First-principles data

* CrFe5Al4 in No. 123: PBEsol+DMFT highest long-lived on-site d-electron moment in the paramagnetic (PM) phase 0.592 Bohr magnetons, maximum equal-time d-shell moment 2.006 Bohr magnetons, quasiparticle mass enhancement 1.635
* NbPt3 in Pm-3m: PBEsol+DMFT highest long-lived on-site d-electron moment in the paramagnetic (PM) phase 0.366 Bohr magnetons, maximum equal-time d-shell moment 1.744 Bohr magnetons, quasiparticle mass enhancement 1.175
* hexagonal Mn3Ge in P63/mmc: PBEsol+DMFT highest long-lived on-site d-electron moment in the paramagnetic (PM) phase 3.096 Bohr magnetons, maximum equal-time d-shell moment 3.375 Bohr magnetons
* V2Ru in No. 164: PBEsol+DMFT highest long-lived on-site d-electron moment in the paramagnetic (PM) phase 0.160 Bohr magnetons, maximum equal-time d-shell moment 1.864 Bohr magnetons, quasiparticle mass enhancement 1.258
* Ru3Co5 in No. 25: PBEsol+DMFT highest long-lived on-site d-electron moment in the paramagnetic (PM) phase 0.691 Bohr magnetons, maximum equal-time d-shell moment 1.612 Bohr magnetons, quasiparticle mass enhancement 1.723
* Mn3FeAl4 in No. 123, under uniaxial strain of -4.5% in the [001] direction: PBEsol+DMFT highest long-lived on-site d-electron moment in the paramagnetic (PM) phase 2.150 Bohr magnetons, maximum equal-time d-shell moment 2.668 Bohr magnetons
* FePt2(10-10) in No. 189, 6.4 Å thick film: PBEsol+DMFT highest long-lived on-site d-electron moment in the paramagnetic (PM) phase 2.988 Bohr magnetons, maximum equal-time d-shell moment 3.118 Bohr magnetons
* Zr7TiN4 in No. 44: PBEsol+DMFT highest long-lived on-site d-electron moment in the paramagnetic (PM) phase 0.060 Bohr magnetons, maximum equal-time d-shell moment 1.470 Bohr magnetons, quasiparticle mass enhancement 1.028
* CoCu5 in No. 65: PBEsol+DMFT highest long-lived on-site d-electron moment in the paramagnetic (PM) phase 1.266 Bohr magnetons, maximum equal-time d-shell moment 1.687 Bohr magnetons, quasiparticle mass enhancement 3.898
* Pd9Ni2Au in No. 123, at p = 6 GPa: PBEsol+DMFT highest long-lived on-site d-electron moment in the paramagnetic (PM) phase 0.811 Bohr magnetons, maximum equal-time d-shell moment 1.053 Bohr magnetons
* Sc2V2O7 in No. 12: PBEsol+DMFT highest long-lived on-site d-electron moment in the paramagnetic (PM) phase 0.817 Bohr magnetons, maximum equal-time d-shell moment 1.608 Bohr magnetons
* CrPd4(001) in No. 87, 5.8 Å thick film: PBEsol+DMFT (remark: not the ground state) highest long-lived on-site d-electron moment in the paramagnetic (PM) phase 4.524 Bohr magnetons, maximum equal-time d-shell moment 4.585 Bohr magnetons
* Hf5AlRh4 in P4/mmm: PBEsol+DMFT highest long-lived on-site d-electron moment in the paramagnetic (PM) phase 0.074 Bohr magnetons, maximum equal-time d-shell moment 1.240 Bohr magnetons, quasiparticle mass enhancement 1.052
* V5Te4 in I4/m: PBEsol+DMFT highest long-lived on-site d-electron moment in the paramagnetic (PM) phase 2.195 Bohr magnetons, maximum equal-time d-shell moment 2.728 Bohr magnetons
* NbC in Immm: PBEsol+DMFT highest long-lived on-site d-electron moment in the paramagnetic (PM) phase 0.053 Bohr magnetons, maximum equal-time d-shell moment 1.653 Bohr magnetons, quasiparticle mass enhancement 1.057
* Nb2Co in No. 164: PBEsol+DMFT highest long-lived on-site d-electron moment in the paramagnetic (PM) phase 0.782 Bohr magnetons, maximum equal-time d-shell moment 1.755 Bohr magnetons, quasiparticle mass enhancement 2.039
* Ag2MnSnS4 in No. 82: PBEsol+DMFT highest long-lived on-site d-electron moment in the paramagnetic (PM) phase 4.753 Bohr magnetons, maximum equal-time d-shell moment 4.779 Bohr magnetons
* MgAgAs-type TiPtGe, under uniaxial strain of +2% in the [111] direction: PBEsol+DMFT highest long-lived on-site d-electron moment in the paramagnetic (PM) phase 0.034 Bohr magnetons, maximum equal-time d-shell moment 1.573 Bohr magnetons
* Heusler MnCo2Si in No. 225, Re atom occupying a Co lattice site (Re_Co), substitution level 1/16: PBEsol+DMFT highest long-lived on-site d-electron moment in the paramagnetic (PM) phase 3.311 Bohr magnetons, maximum equal-time d-shell moment 3.508 Bohr magnetons
* copper trifluoride in No. 12, biaxially strained by -1.6% in the (001) plane: PBEsol+DMFT highest long-lived on-site d-electron moment in the paramagnetic (PM) phase 1.792 Bohr magnetons, maximum equal-time d-shell moment 1.840 Bohr magnetons
* CoNiCuAl in F-43m, Ga substituting for Al, 1 in 8: PBEsol+DMFT highest long-lived on-site d-electron moment in the paramagnetic (PM) phase 0.335 Bohr magnetons, maximum equal-time d-shell moment 1.405 Bohr magnetons
* Zr3Co2In3 in No. 189: PBEsol+DMFT highest long-lived on-site d-electron moment in the paramagnetic (PM) phase 0.177 Bohr magnetons, maximum equal-time d-shell moment 1.467 Bohr magnetons, quasiparticle mass enhancement 1.202
* Ru2CoNiAl4 in No. 99: PBEsol+DMFT highest long-lived on-site d-electron moment in the paramagnetic (PM) phase 0.169 Bohr magnetons, maximum equal-time d-shell moment 1.368 Bohr magnetons, quasiparticle mass enhancement 1.221
* ε-triiron carbide: PBEsol+DMFT highest long-lived on-site d-electron moment in the paramagnetic (PM) phase 1.092 Bohr magnetons, maximum equal-time d-shell moment 2.046 Bohr magnetons, quasiparticle mass enhancement 2.550
* rutile molybdenum(IV) oxide in No. 136, biaxially strained by -0.75% in the (110) plane: PBEsol+DMFT highest long-lived on-site d-electron moment in the paramagnetic (PM) phase 2.114 Bohr magnetons, maximum equal-time d-shell moment 2.477 Bohr magnetons
* Ta2MnFe in P4/mmm: PBEsol+DMFT highest long-lived on-site d-electron moment in the paramagnetic (PM) phase 0.730 Bohr magnetons, maximum equal-time d-shell moment 1.815 Bohr magnetons
* LTO La2NiO4, Pb atom occupying a La lattice site (Pb_La), 12.5% Pb doping: PBEsol+DMFT highest long-lived on-site d-electron moment in the paramagnetic (PM) phase 1.572 Bohr magnetons, maximum equal-time d-shell moment 1.732 Bohr magnetons
* V3TaN in No. 221: PBEsol+DMFT highest long-lived on-site d-electron moment in the paramagnetic (PM) phase 0.278 Bohr magnetons, maximum equal-time d-shell moment 1.849 Bohr magnetons, quasiparticle mass enhancement 1.298
* Mn2Pd4SiGe in C2/m, 2 + 2 superlattice: PBEsol+DMFT highest long-lived on-site d-electron moment in the paramagnetic (PM) phase 3.806 Bohr magnetons, maximum equal-time d-shell moment 3.901 Bohr magnetons
* Ni2BiSbAs2 in No. 4: PBEsol+DMFT highest long-lived on-site d-electron moment in the paramagnetic (PM) phase 0.029 Bohr magnetons, maximum equal-time d-shell moment 1.011 Bohr magnetons, quasiparticle mass enhancement 1.098
* NiTaF6 in I4/mmm: PBEsol+DMFT highest long-lived on-site d-electron moment in the paramagnetic (PM) phase 1.963 Bohr magnetons, maximum equal-time d-shell moment 1.976 Bohr magnetons
* Ni2Mo3O8 in No. 186, neutral Mo monovacancy (V_Mo), simulation box of 26 atoms: PBEsol+DMFT highest long-lived on-site d-electron moment in the paramagnetic (PM) phase 1.900 Bohr magnetons, maximum equal-time d-shell moment 1.934 Bohr magnetons